With LDA, we obtain for Si3GeSn2 (P3m1) (-1.5% biaxial strain in the (0001) plane) a density of electronic states g(E) within roughly 0.2 eV on either side of the Fermi level of 0.017 states/eV per atom.

With MS2, we obtain for ZrMoS3Te (P3m1) a density of electronic states g(E) within roughly 0.2 eV on either side of the Fermi level of 0.437 states/eV per atom, a near-E_F spin polarization of 47.44 % and a largest local magnetic moment (spin contribution) of 0.363 Bohr magnetons.

Calculations on CuYSn (P63mc) with r²SCAN yield a density of electronic states g(E) within roughly 0.2 eV on either side of the Fermi level of 0.138 states/eV per atom.

Calculations on the (001) facet of Ag₂Al (#129) (12.0 Å thick layer) with AM05 yield a density of electronic states g(E) within roughly 0.2 eV on either side of the Fermi level of 0.416 states/eV per atom.

With r²SCAN, we obtain for VRhSb (F-43m) (at 2.5 GPa) a density of electronic states g(E) within roughly 0.2 eV on either side of the Fermi level of 0.686 states/eV per atom, a ⟨v_F⟩ of 2.008 10⁵ m/s, a near-E_F spin polarization of 99.76 % and a largest local magnetic moment (spin contribution) of 1.248 Bohr magnetons.

With LDA, we obtain for Sr2Fe2OSe2F2 (I4/mmm) (at 8 GPa) a density of electronic states g(E) within roughly 0.2 eV on either side of the Fermi level of 0.627 states/eV per atom, a near-E_F spin polarization of -35.74 % and a largest local magnetic moment (spin contribution) of 3.175 Bohr magnetons.

With optPBE-vdW, we obtain for a (100) slab of MgHfBi (film thickness ca. 11 Å, Miller indices {110} referred to the underlying tetragonal lattice) a density of electronic states g(E) within roughly 0.2 eV on either side of the Fermi level of 0.477 states/eV per atom.

Calculations on Co₂Ni₃Al₃ (#123) with HSE06 yield a density of electronic states g(E) within roughly 0.2 eV on either side of the Fermi level of 0.397 states/eV per atom.

With r²SCAN, we obtain for Nb3TaVN5 (Cm) (-1% biaxial strain in the (001) plane) (remark: doubtful: the average over energy may be far from the value at the Fermi level itself, and can even change the other way) a density of electronic states g(E) within roughly 0.2 eV on either side of the Fermi level of 0.104 states/eV per atom.

Calculations on Cr₂N (#136) with WC yield a density of electronic states g(E) within roughly 0.2 eV on either side of the Fermi level of 1.214 states/eV per atom.

With HSE06, we obtain for HfAu4 (I4/m) (+1% uniaxial strain along [001]) a density of electronic states g(E) within roughly 0.2 eV on either side of the Fermi level of 0.191 states/eV per atom, an E_strained − E_unstrained of 0.174 meV atom⁻¹ and an applied uniaxial stress (σ > 0 for tension) of 0.424 GPa.

Calculations on Ba₂Ag (#139) with HSE06 yield a density of electronic states g(E) within roughly 0.2 eV on either side of the Fermi level of 0.916 states/eV per atom, a ⟨v_F⟩ of 4.290 10⁵ m/s, a G_H of 9.62 GPa, a Hill Young's modulus E_H of 23.64 GPa, a C11 of 32.30 GPa and a C12 of 5.66 GPa.

Calculations on CaCuSi₃ (#107) (lattice fixed to that of CaPtSi₃) with r²SCAN+SOC yield a density of electronic states g(E) within roughly 0.2 eV on either side of the Fermi level of 0.193 states/eV per atom.

With r²SCAN, we obtain for ScV₂In₄ (#139) (under an applied pressure of 8 GPa) a density of electronic states g(E) within roughly 0.2 eV on either side of the Fermi level of 0.539 states/eV per atom.

With PBEsol, we obtain for Nb₂MnIn (#123) ((001)-plane biaxial strain: -1%) a density of electronic states g(E) within roughly 0.2 eV on either side of the Fermi level of 0.752 states/eV per atom, a ⟨v_F⟩ of 3.430 10⁵ m/s, an E_strained − E_unstrained of 3.869 meV atom⁻¹ and a half-trace of the in-plane stress tensor (compression negative) of -3.581 GPa.

With r²SCAN+rVV10, we obtain for TiPdAu (#107) (-3% [110] uniaxial strain, lateral dimensions fixed) a density of electronic states g(E) within roughly 0.2 eV on either side of the Fermi level of 0.444 states/eV per atom and a ⟨v_F⟩ of 4.205 10⁵ m/s.